First-principles data

| formula | space group | method | reflectivity at 450 nm [%] | reflectivity at 550 nm [%] | reflectivity at 633 nm [%] | reflectivity at 650 nm [%] |
|---|---|---|---|---|---|---|
| MgZr5Al3 | P63/mcm | r²SCAN | 52 | 54 | 50 | 50 |
| tetragonal Ba2Sr4As3O2 | I4/mmm | r2SCAN+rVV10 | 25 | 17 | 16 | 15 |
| orthorhombic LaNi2Si | Cmcm | r²SCAN | 48 | 55 | 54 | 54 |
| hexagonal AgGa3Al | P63mc | r²SCAN | 88 | 90 | 90 | 89 |
| cubic AcCuO3 | Pm-3m | r²SCAN | 33 | 38 | 50 | 52 |
| Cu2PdIn | F-43m | r²SCAN | 44 | 63 | 79 | 85 |
| Y2NiIrIn4 | Amm2 | r²SCAN | 49 | 51 | 52 | 53 |
| monoclinic NbPt7 | C2/m | r²SCAN | 67 | 67 | 69 | 69 |
| tetragonal LaYMg | I4mm | r²SCAN | 61 | 62 | 59 | 59 |
| Ca5Pd6Ge6 | Im-3m | r²SCAN | 41 | 49 | 43 | 41 |
| monoclinic Hf4ON | P21/c | r²SCAN | 41 | 43 | 45 | 46 |
| orthorhombic Hf5Al | Cmmm | r²SCAN | 52 | 54 | 61 | 61 |
| tetragonal HfZnGa6 | P4/mmm | r²SCAN | 73 | 76 | 76 | 76 |
| orthorhombic Fe3Co3Ga2 | Pmmm | r²SCAN | 51 | 55 | 57 | 57 |
| trigonal NiRh2Zn3 | P-3m1 | r²SCAN | 54 | 57 | 58 | 57 |
| orthorhombic Ca2Zn3Ga5 | Ibam | r²SCAN | 56 | 59 | 60 | 60 |